Computed values

monoclinic Ca4 O9 Ta2 in P2_1/c, No. 14, point defect Cl_O, Wyckoff 4e, x = 0.17, y = 0.17, z = 0.55 / r²SCAN with HSE06 band edges (remark: further charges may be stable) / zero-phonon line for hole capture in charge state 0: 4.81 eV / dFC (hole capture, initial charge state 0): 0.99 eV / mean phonon energy Eph for capture of a hole by the 0 charge state: 76 meV / lower bound on the Huang–Rhys factor S for hole capture in charge state 0: 13.1 / classical hole capture barrier (q = 0): 3.67 eV / free-to-bound emission peak (radiative hole capture, initial q = 0): 3.82 eV
monoclinic Al2 Ca1 O4 in P2_1/c, No. 14, point defect Ca_Al, Wyckoff 4e, x = 0.3, y = 0.1, z = 0.89 / r²SCAN with HSE06 band edges / E_ZPL (electron capture, initial charge 0): 4.61 eV / mean energy of the phonons coupled to electron capture by a center of charge 0: 60 meV / Huang–Rhys factor S (lower bound, electron capture, q = 0): 26.3 / classical electron capture barrier ΔEb (initial charge 0): 1.46 eV / vertical emission energy for radiative electron capture by the 0 state: 3.03 eV
orthorhombic Ca2 O4 Sn1 in Pbam, No. 55, point defect Al_Sn / r²SCAN with HSE06 band edges / E_ZPL (electron capture, initial charge 0): 3.28 eV / mean energy of the phonons coupled to electron capture by a center of charge 0: 58 meV
SrMoO4 in P21/c, Cl on O's site, site 4e at 0.34 0.6 0.01 / r²SCAN with HSE06 band edges (remark: further charges may be stable) / zero-phonon line for hole capture in charge state 0: 3.95 eV / dFC (hole capture, initial charge state 0): 1.01 eV / mean phonon energy Eph for capture of a hole by the 0 charge state: 74 meV / lower bound on the Huang–Rhys factor S for hole capture in charge state 0: 13.8 / classical hole capture barrier (q = 0): 2.12 eV / free-to-bound emission peak (radiative hole capture, initial q = 0): 2.93 eV
CaH2P2O7 in C2/c, Na on Ca's site / r²SCAN with HSE06 band edges (remark: further charges may be stable) / E_ZPL (electron capture, initial charge 0): 5.25 eV / Franck–Condon shift for electron capture at charge 0: 1.78 eV / mean energy of the phonons coupled to electron capture by a center of charge 0: 102 meV / Huang–Rhys factor S (lower bound, electron capture, q = 0): 17.5 / classical electron capture barrier ΔEb (initial charge 0): 1.70 eV / vertical emission energy for radiative electron capture by the 0 state: 3.47 eV
CsCdBr3 in P63/mmc, Se on Br's site / r²SCAN+rVV10 with HSE06 band edges / E_ZPL (electron capture, initial charge 0): 2.42 eV / Franck–Condon shift for electron capture at charge 0: 0.78 eV / mean energy of the phonons coupled to electron capture by a center of charge 0: 15 meV / Huang–Rhys factor S (lower bound, electron capture, q = 0): 51.9 / classical electron capture barrier ΔEb (initial charge 0): 0.86 eV / vertical emission energy for radiative electron capture by the 0 state: 1.64 eV
diamond-cubic Ge, point defect W_i / r²SCAN with HSE06 band edges / E_ZPL (electron capture, initial charge +1): 0.40 eV / Franck–Condon shift for electron capture at charge +1: 0.31 eV
GaPoBr in P21/c, Si on Ga's site / r²SCAN+rVV10 with HSE06 band edges / zero-phonon line for hole capture in charge state 0: 1.51 eV / dFC (hole capture, initial charge state 0): 0.48 eV / mean phonon energy Eph for capture of a hole by the 0 charge state: 15 meV / lower bound on the Huang–Rhys factor S for hole capture in charge state 0: 32.9 / classical hole capture barrier (q = 0): 0.56 eV / free-to-bound emission peak (radiative hole capture, initial q = 0): 1.03 eV